Computed values

MgY2GeO6 (#148) was studied in HSE06, where its calculated minimum direct energy gap equals 6.76 eV and its calculated band gap including spin-orbit coupling equals 6.76 eV.
Within HSE06, C11H8N2 (#43) is found to have a calculated minimum direct energy gap of 3.91 eV and a calculated band gap including spin-orbit coupling of 3.86 eV.